Computed values

According to r²SCAN, Sc6As2SeS3 (C2/m) has an unscreened plasma energy of the conduction electrons of 3.87 eV, a lowest unscreened intraband plasma energy over electric-field directions of 3.54 eV, a lowest-energy plasmon of 18.61 eV, a solar absorptivity of the opaque material of 51 %, a light transmittance τ<sub>v</sub> of a 10 nm layer of 62 % and a hyperbolic bandwidth of 0.00 eV. At the r2SCAN+rVV10 level, C6H6LiNO4 (P21/c) shows an in-plane m<sub>e</sub>* of 6.3 mₑ, a density-of-states mass of conduction electrons of 4.7 mₑ, an effective DOS N<sub>c</sub> (T = 300 K) of 2.5e+20 cm^-3, an energy distance from the lowest conduction band to the next of 0.00 eV, a hole effective mass of 6.0 mₑ and an in-plane hole effective mass m*<sub>h</sub>,∥ of 15 mₑ. At the r2SCAN with spin–orbit coupling level, holes in RbBO2 (R-3c) (remark: The holes are so heavy that they may hop rather than move in bands, which the calculation assumes) shows a thermoelectric power at 600 K and a carrier density of 1e+18 cm⁻³ of 792 μV/K, a thermoelectric power at 600 K and a carrier density of 1e+19 cm⁻³ of 593 μV/K, a thermoelectric power at 600 K and a carrier density of 1e+20 cm⁻³ of 395 μV/K and a thermoelectric power at 600 K and a carrier density of 1e+21 cm⁻³ of 196 μV/K. At the r²SCAN level, a defect pair of Sc incorporated on the Al sublattice and C incorporated on the N sublattice in AlN (remark: C_N–Sc_Al(+4) may not be converged; C_N(+4) may not be converged) shows a binding energy E<sub>b</sub> (positive = bound) for (C<sub>N</sub>-Sc<sub>Al</sub>)<sup>••••</sup> formed from C<sub>N</sub><sup>••••</sup> + Sc<sub>Al</sub><sup>×</sup> of 0.76 eV. At the r²SCAN level, trigonal Zr<sub>2</sub>Pd<sub>4</sub>In<sub>3</sub> (P-3m1) shows a distance between the nearest zirconium and palladium atoms of 2.73 Å and a distance between the nearest palladium and indium atoms of 2.77 Å. At the MS2 level, cubic VCoSi (F-43m) (biaxially strained by +0.8% in the (001) plane) shows an energy relative to the unstrained structure of 1.881 meV atom⁻¹ and a mean biaxial stress (tension positive) of 2.857 GPa. According to MACE-MPA-0 (machine-learned potential), tetragonal PbSn<sub>4</sub>SeTe<sub>4</sub> (I4mm) has a lowest zone-center optical phonon frequency (negative if imaginary) of -72.02 1/cm. At the r²SCAN level, W2TaMo3 (Cmm2) shows an EPC constant λ of 0.282 and a 300 K electron mean free path of 16.80 nm. At the r2SCAN+rVV10 level, Ni2In-type Rb<sub>2</sub>S shows a band-gap shift per unit pressure of 192 meV/GPa, a theoretical band-gap deformation potential dE_g/d ln V of -3.98 eV, a theoretical logarithmic volume derivative of the minimum direct bandgap of -3.98 eV and a bulk modulus of 20.8 GPa. According to rSCAN, hexagonal-diamond Ge (P63/mmc) (+1.5% uniaxial strain along [1-100]) has an energy relative to the unstrained structure of 2.057 meV atom⁻¹ and a uniaxial stress (tension positive) of 2.041 GPa. According to r2SCAN+rVV10, CuMnAs(001) [P4/nmm]/Tl(10-10) [P6<sub>3</sub>/mmc] has an ideal work of separation (W<sub>sep</sub>) of 1.84 J/m^2, a shortest interfacial contact distance of 2.72 Å and a work function of the film minus that of the substrate of 1.01 eV. At the r²SCAN level, trigonal Ag<sub>3</sub>ZnAl<sub>6</sub> (P-3m1) shows an Ag 4d PDOS at E<sub>F</sub> (states/eV/Ag atom) of 0.045, a Zn 3d PDOS at E<sub>F</sub> (states/eV/Zn atom) of 0.017 and an Al 3p PDOS at E<sub>F</sub> (states/eV/Al atom) of 0.22.